Computed values

r2SCAN predicts that PbCd2O4 in Pbam has an electric field gradient Vzz at Pb of 17.3 ×10²¹ V/m², an EFG asymmetry parameter η at the Pb site of 0.85, an electric field gradient Vzz at Cd of -5.09 ×10²¹ V/m² and an EFG asymmetry parameter η at the Cd site of 0.30.
r²SCAN+rVV10 predicts that PtSeS in R-3m has a bulk modulus B0 of 47 GPa.
r2SCAN gives Ta5W4Co in P4/mmm a calculated energy gap of 0.00 eV.
r²SCAN+rVV10 with HSE06 band edges gives La on the Ca site (La_Ca) in CaAgSbTe3 in P2_1/m (at the chemical potential limit most favorable to the defect) (remark: further charges may be stable) a formation energy E_f of the defect with charge +1 for a Fermi level at the top of the valence band of -0.45 eV and a formation energy E_f of the defect with charge -1 for a Fermi level at the top of the valence band of 1.92 eV.